PET-OMat-S (machine-learned potential) gives ZrHf$_6$C$_4$N$_3$ (space group R3m) a conventional cell volume (hexagonal axes) of 514.3 Å³ and a number of formula units Z of 3.

AM05 predicts that VTaSi$_2$P$_2$ (space group P4mm) has a conventional cell volume (Z = 1) of 82.85 Å³.

r²SCAN gives CaRu2Ge2 (space group P4/nmm) a conventional cell volume of 359.6 Å³ and a number of atoms in the cell of 20.

PBE+U predicts that half-Heusler TiCoSb (space group F-43m) has a conventional cell volume (12 atoms) of 203.6 Å³ and a volume per atom of 16.97 Å³.

r2SCAN+rVV10 predicts that C7H7I2N (space group Pbcn) has a conventional cell volume of 880.6 Å³ and a number of formula units Z of 4.

r2SCAN+rVV10 predicts that Sn$_2$CaTe$_3$ (space group P$\bar{3}$m1) has a conventional cell volume (Z = 1) of 193.5 Å³.

vdW-DF-C09 predicts that PtCo (space group Pm$\bar{3}$m) has a conventional cell volume (Z = 1) of 26.51 Å³.

PET-OMat-S (machine-learned potential) gives AgNiCr$_2$ (space group P4/mmm) a conventional cell volume of 51.06 Å³, a number of formula units Z of 1 and a volume per atom of 12.76 Å³.

mBEEF gives TiAg3Se4 (space group P-43m) a conventional cell volume (Z = 1) of 242.1 Å³.

PBE+U gives Ta$_2$Gd$_2$BaO$_9$ (space group Aea2) a conventional cell volume of 813.7 Å³, a number of atoms in the cell of 56 and a volume per atom of 14.53 Å³.

HSEsol gives ZnAgAu$_2$Sc$_2$Mg$_2$ (space group P$\bar{4}$m2) a conventional cell volume (8 atoms) of 143.4 Å³.

PET-MAD-S 1.6 (machine-learned potential) predicts that Pd$_6$ScSi$_2$ (space group P$\bar{6}$2m) has a conventional cell volume (Z = 1) of 134.5 Å³.

PET-OMAD-S (machine-learned potential) predicts that PtNi$_2$Sc$_3$ (space group P$\bar{3}$m1) has a conventional cell volume (6 atoms) of 95.89 Å³.

PBE predicts that ZrSiSe (space group P4/nmm) has a conventional cell volume (6 atoms) of 113.4 Å³ and a volume per atom of 18.90 Å³.

HSE06 predicts that AgCd$_2$BaSi (space group I4mm) has a conventional cell volume of 251.6 Å³ and a number of atoms in the cell of 10.

LDA gives AlCu$_2$Ag (space group P4/mmm) a conventional cell volume (Z = 1) of 52.18 Å³ and a volume per atom of 13.04 Å³.

MACE-MPA-0 (machine-learned potential) predicts that Zn₃Cd₃SeSTe₄ (space group Cm, #8) has a conventional cell volume of 727.9 Å³ and a number of formula units Z of 2.

r2SCAN+rVV10 predicts that PuTl$_3$Rb$_3$Br$_8$ (space group R$\bar{3}$m) has a conventional cell volume (hexagonal axes, 45 atoms) of 1802 Å³ and a volume per atom of 40.04 Å³.

SevenNet-l3i5 (machine-learned potential) gives NbTaY$_2$O$_8$ (space group P2) a conventional cell volume of 152.0 Å³, a number of formula units Z of 1 and a volume per atom of 12.67 Å³.

PBEsol gives ordered Cd$_{0.375}$Mg$_{0.625}$S (space group P3m1) a conventional cell volume of 374.1 Å³, a number of atoms in the cell of 16 and a volume per atom of 23.38 Å³.

vdW-DF-C09 gives PdS2 (space group Pbca) (remark: doubtful: it relaxed to a cell whose proportions differ from the given one's by over 8%) a conventional cell volume of 209.1 Å³ and a number of formula units Z of 4.

SevenNet-l3i5 (machine-learned potential) gives WNb$_2$CN$_2$ (space group Imm2) a conventional cell volume (Z = 4) of 266.4 Å³.

r²SCAN gives CuNiH$_6$ (space group R$\bar{3}$) a conventional cell volume (hexagonal axes, 24 atoms) of 165.7 Å³.

r²SCAN predicts that Pd3Ga (space group P63/mmc) has a conventional cell volume of 117.5 Å³ and a number of atoms in the cell of 8.

SevenNet-0 (machine-learned potential) gives IrCu (space group P$\bar{3}$m1) a conventional cell volume (4 atoms) of 53.97 Å³.

WC gives B1 CdTe a conventional cell volume (Z = 4) of 214.9 Å³.

r²SCAN gives Fe$_2$Ba$_2$LiN$_3$ (space group C2/c) a conventional cell volume (Z = 4) of 549.1 Å³.

PBEsol gives ordered Hf$_{0.5}$Zr$_{0.5}$Sn$_{0.5}$Ge$_{0.5}$O$_4$ (space group Pm) a conventional cell volume (12 atoms) of 140.2 Å³ and a volume per atom of 11.68 Å³.

PET-OMat-S+D3(BJ) (machine-learned potential) predicts that ZnSb$_2$ (space group P4$_3$2$_1$2) has a conventional cell volume (24 atoms) of 742.3 Å³ and a volume per atom of 30.93 Å³.

PET-OMat-S (machine-learned potential) gives BaCuTiH6 (space group F-43m) a conventional cell volume (Z = 4) of 458.4 Å³.

r2SCAN+rVV10 gives Sn2BiTaO6 (space group Amm2) a conventional cell volume of 319.8 Å³ and a number of atoms in the cell of 20.

PBE gives AlGa$_3$N$_4$ (space group P3m1) a conventional cell volume of 91.85 Å³, a number of formula units Z of 1 and a volume per atom of 11.48 Å³.